DFT results

DFT-r2SCAN run on cubic LuPdSn (#216) finished: cell volume V (Z = 4) = 276.8 Å³
SevenNet-0 (machine-learned potential) run on hexagonal MnNi2Sb (#194) finished: cell volume V (Z = 2) = 117.9 Å³
optB88-vdW run on cubic Fr2MoAgBr6 (#225) finished: cell volume V = 1310 Å³, number of formula units Z = 4
DFT-r2SCAN run on orthorhombic Cu2CdSiO4 (#40) finished: cell volume V (32 atoms) = 384.5 Å³
DFT (LDA) run on trigonal SiBiTe3 (#162) finished: cell volume V = 315.6 Å³, number of formula units Z = 2, volume per atom = 31.56 Å³
SevenNet-l3i5 (machine-learned potential) run on Pd7Ag4 (C2/m) finished: cell volume V = 356.2 Å³, number of atoms in the cell = 22
DFT-PBEsol run on orthorhombic K2TaNbO6 (#38) finished: cell volume V = 254.6 Å³, number of formula units Z = 2, volume per atom = 12.73 Å³
DFT-PBEsol run on monoclinic MgCd2SbClI2 (#6) finished: cell volume V = 257.7 Å³, number of formula units Z = 1
DFT-r2SCAN run on MgAg2Cd (Fm-3m) finished: cell volume V = 292.8 Å³, number of formula units Z = 4
DFT-r2SCAN run on orthorhombic Cd3MgS2Se2 (#35) finished: cell volume V = 422.0 Å³, number of formula units Z = 2
DFT-PBEsol run on theta-Al2Cu (#140) finished: cell volume V (Z = 4) = 173.7 Å³, volume per atom = 14.48 Å³
PET-OMat-S+D3(BJ) (machine-learned potential) run on cubic Ca3AsCl3 (#221) finished: cell volume V (7 atoms) = 185.7 Å³